We ran PET-OMat-S (machine-learned potential) on TaNb5Ga2N2 [Amm2] and found that its unit cell volume (20 atoms) is 297.3 Å³.